DFT results

According to r²SCAN+SOC, Ag2MgSnCl6 (R3) has a cell volume (hexagonal axes) of 739.2 Å³, a number of formula units Z of 3 and a volume per atom of 24.64 Å³. According to DFT (PBEsol), VNb3 (P4/mmm) has a cell volume (Z = 1) of 65.79 Å³. At the r2SCAN meta-GGA level, Hf2Nb7 (C2/m) shows a cell volume (Z = 2) of 339.4 Å³. According to DFT (PBEsol), CdSiF6 (Fm-3m) has a cell volume (32 atoms) of 477.2 Å³ and a volume per atom of 14.91 Å³. According to DFT (PBEsol), Zn2HfSiO6 (R3) has a cell volume (hexagonal axes) of 298.1 Å³ and a number of formula units Z of 3. According to MACE-MPA-0 (machine-learned potential), ScO2 (P42/mnm) has a cell volume (6 atoms) of 78.60 Å³. At the r²SCAN+rVV10 level, triclinic RhBi2 shows a cell volume of 305.2 Å³ and a number of formula units Z of 4. According to DFT (PBEsol), Ta2MnAu9 (P4/mmm) has a cell volume of 204.8 Å³ and a number of atoms in the cell of 12. At the rigid-ion Morse (force field) level, beta-cristobalite SiO2 (I-42d) (remark: doubtful) shows a cell volume (Z = 4) of 204.1 Å³. At the GAM level, Cs2US4 (I4/mmm) shows a cell volume of 487.2 Å³ and a number of atoms in the cell of 14. According to DFT (PBEsol), In3Al3N4As2 (P3m1) has a cell volume (12 atoms) of 196.9 Å³. According to DFT (PBE), Cd3ZnSe4 (P-43m) has a cell volume of 225.1 Å³ and a number of formula units Z of 1. According to MACE-MPA-0 (machine-learned potential), SnPdTe3Se (P3m1) has a cell volume of 160.0 Å³, a number of atoms in the cell of 6 and a volume per atom of 26.66 Å³. At the r²SCAN+U level, MgV4O8 (Pm) shows a cell volume of 137.7 Å³ and a number of atoms in the cell of 13. At the r²SCAN+D3(BJ)-ATM level, RbKS (Pnma) shows a cell volume of 380.9 Å³ and a number of atoms in the cell of 12. According to GFN1-xTB (tight binding), HfTi3N4 (Cmmm) has a cell volume of 149.3 Å³, a number of formula units Z of 2 and a volume per atom of 9.330 Å³.